First-principles data

Q: What does DFT (r2SCAN) give for La2N2S (C2/c)?
A: The theoretical band-gap energy is 0.81 eV.

Task: estimate the r²SCAN+rVV10 result for a film of hexagonal Sm(0001) on cubic Mo(110).
Answer: work of interfacial separation 3.36 J m⁻², closest atomic contact across the interface 2.81 Å and junction contact potential -1.31 eV

Task: estimate the DFT (r2SCAN) result for NaBa4Re3O12 (Im-3m).
Answer: ΔE_f -2.40 eV/atom

Task: estimate the DFT (r2SCAN) result for tetragonal MoLa2O6 (I4_1/acd, No. 142).
Answer: a-axis CTE at 300 K 11.6 ppm/K, b-axis CTE at 300 K 11.6 ppm/K and α_c(300 K) 7.5 ppm/K

Task: estimate the r²SCAN shifted to the HSE06 gap result for AgMgCr2O8 (C2/m).
Answer: RI (long-wavelength limit) 2.29, ion-clamped dielectric constant 5.26, long-wavelength birefringence 0.207, birefringence Δn at 589 nm 1.056 and direct optical absorption onset E_onset at 1 μm⁻¹ 1.96 eV

Q: What does hybrid DFT (HSE06) give for Nb on Zr's site next to interstitial O in monoclinic ZrO2 (P21/c) (remark: Nb_Zr–O_i(+1) is lower with its parts further apart)?
A: The complex binding energy (positive means attraction) for (Nb_Zr-O_i)[+] formed from Nb_Zr[+] + O_i[0] is -0.18 eV.

Q: What does r²SCAN+U give for RbMg4Mn6O15 (Im-3m)?
A: The logarithmic volume derivative of the magnetic moment is 0.32 and the inverse volume compressibility is 127 GPa.

Task: estimate the SG4 result for orthorhombic SnCoCuAg (Pmmm, No. 47) (+3% [010]/[100] shear strain) (remark: without LO-TO splitting).
Answer: highest optical phonon frequency at Γ 228 cm^-1

Q: What does DFT (PBEsol) give for monoclinic Ga4ScLuS8 (C2/m, No. 12) (remark: without LO-TO splitting)?
A: The highest optical phonon frequency at Γ is 337 cm^-1.

Q: What does DFT (r2SCAN) give for monoclinic NbLaBa2O6 (C2/m, No. 12)?
A: The average QTAIM atomic volume of Ba is 23.7 Å3, the average QTAIM atomic volume of La is 17.8 Å3, the average QTAIM atomic volume of Nb is 8.9 Å3 and the average QTAIM atomic volume of O is 14.6 Å3.

Q: What does r²SCAN+rVV10 give for triclinic C24H32N6NiO12 (P-1, No. 2)?
A: The ΔE_f is -0.44 eV/atom.

Q: What does GW (G0W0 from r²SCAN) give for triclinic VCuF6 (P-1, No. 2)?
A: The energy separation between the spin-up and spin-down valence band maxima is 1.48 eV, the absolute energy difference between the majority- and minority-spin CBMs is 1.00 eV, the QP weight at the VBM is 0.60 and the CBM quasiparticle weight Z is 0.57.

Task: estimate the DFT (r2SCAN) result for tetragonal Rh2SrSiAs (I4mm, No. 107).
Answer: bulk modulus B_0 80 GPa

Q: What does r²SCAN+rVV10 give for monoclinic MoRb2O2S2 (C2/c, No. 15) (absolute temperature 300 K)?
A: The 3rd-order/2nd-order force ratio in percent for thermal displacements with classical statistics is 17.

Task: estimate the DFT (r2SCAN) result for tetragonal CuPdZr2 (P4/mmm, No. 123).
Answer: absorptive part of the interband relative permittivity at 3 eV 6.7 and absorptive part of the interband relative permittivity at 5 eV 10

Task: estimate the MACE-MPA-0 (machine-learned potential) result for tetragonal Mg2Be2STe3 (P-4m2, No. 115).
Answer: lowest optical-branch frequency at the BZ center (negative for an imaginary mode) 27.51 cm^-1

Q: What does r²SCAN+U give for Ca2Cu3O5 (Immm)?
A: The energy above the convex hull is 52 meV atom⁻¹ and the crystallographic density D_x is 5.17 g/cm^3.

Q: What does DFT (r2SCAN) give for the (111) surface of Ni2MnGa (Fm-3m) (ending in half a plane of Mn over Ni)?
A: The out-of-plane displacement of outer manganese atoms (positive away from the slab centre) is -0.08 Å.

Q: What does DFT (r2SCAN) give for GdNi4B (P6/mmm)?
A: The maximum on-site magnetic moment is 7.05 μ_B, the saturation magnetization is 1.11 T, the unsigned degree of spin polarisation at E_F is 8 % and the energetic preference for ferromagnetism over the lowest-lying alternative ordering is 7 meV per magnetic atom.
When it is measured, the saturation moment per atom is 1.23 μB.

Q: What does r²SCAN+rVV10 give for a film of cubic Mo(110) on cubic ZrIr3(110)?
A: The work of interfacial separation is 5.71 J m⁻², the closest atomic contact across the interface is 2.50 Å and the junction contact potential is -0.17 eV.

Task: estimate the r²SCAN+U result for monoclinic Ga2NiNa3O6 (C2/m, No. 12).
Answer: volume 10.1 Å^3/atom

Q: What does hybrid DFT (HSE06) give for trigonal Cu2B3N3I2 (P321, No. 150)?
A: The theoretical direct gap E_g^dir is 3.34 eV and the theoretical SOC-corrected band gap is 3.07 eV.

Task: estimate the DFT (r2SCAN) result for monoclinic AlCaNaSi2O7 (P2_1, No. 4).
Answer: theoretical band-gap energy 5.43 eV

Task: estimate the hybrid DFT (HSE06) result for rhombohedral AgBaB9O15 (R3c, No. 161).
Answer: theoretical band-gap energy 5.82 eV

Task: estimate the r²SCAN+U result for monoclinic MnV2O10P2 (P2_1/c, No. 14).
Answer: magnitude of e²qQ/h at the V site 8.71 MHz, frequency of the uppermost V NQR line 1.85 MHz, electric field gradient V_zz at P -1.36 ×10²¹ V/m² and phosphorus electric field gradient (EFG) asymmetry parameter 0.82

Q: What does hybrid DFT (HSE06) give for hexagonal OsBa3N3 (P6_3/m, No. 176)?
A: The highest Os on-site moment magnitude within atom-centered spheres is 0.56 μ_B and the highest N on-site moment magnitude within atom-centered spheres is 0.17 μ_B.

Task: estimate the r²SCAN shifted to the HSE06 gap + SOC result for BaI2 (P-62m).
Answer: RI (long-wavelength limit) 2.06, ion-clamped dielectric constant 4.23, index of refraction at 589 nm 2.13, long-wavelength birefringence 0.027, birefringence Δn at 589 nm 0.031 and reciprocal dispersive power 21

Q: What does r²SCAN+U shifted to the HSE06 gap give for olivine FeMgSiO4?
A: The RI (long-wavelength limit) is 1.74, the ion-clamped dielectric constant is 3.04, the index of refraction at 589 nm is 1.76, the long-wavelength birefringence is 0.042, the birefringence Δn at 589 nm is 0.044 and the reciprocal dispersive power is 51.

Task: estimate the r²SCAN+U result for Sr4MnRuO8 (P4/mmm).
Answer: magnitude of e²qQ/h at the Ru site 81.8 MHz and frequency of the uppermost Ru NQR line 22.8 MHz

Q: What does r²SCAN + SOC give for conduction-band electrons in tetragonal Ni5La2C3 (P4/mbm, No. 127) (remark: The undoped crystal's own electrons and holes change the coefficient by 10 μV/K or more up to 10²¹ per cm³ at 300 K, up to 10²¹ at 600 K and up to 10²¹ at 900 K, and the second set's often at heavier doping and lower temperature too. Those values, of which some even have their sign reversed, hang on the overlap, and on giving electrons and holes the same relaxation time. r2SCAN can close a real gap)?
A: The thermopower S with 1e+18 carriers/cm³ at 900 K is 21 μV K⁻¹, the thermopower S with 1e+19 carriers/cm³ at 900 K is 20 μV K⁻¹, the thermopower S with 1e+20 carriers/cm³ at 900 K is 16 μV K⁻¹ and the thermopower S with 1e+21 carriers/cm³ at 900 K is -28 μV K⁻¹.

Q: What does r²SCAN+U give for monoclinic TiFeZnLaO6 (Pc, No. 7)?
A: The m_h* along a is 7.0 m_e, the effective hole mass parallel to b is 8.6 m_e and the effective hole mass along the ab-plane normal is 13 m_e.

Q: What does MACE-MPA-0 (machine-learned potential) give for Y5SbBi4 (I4/m)?
A: The c44 is 21.33 GPa, the ν (Hill average) is 0.254, the longitudinal sound velocity v_l (polycrystalline) is 3.574 km s⁻¹, the speed of sound (shear waves, polycrystal) is 2.053 km s⁻¹ and the Θ_D (elastic) is 214.8 K.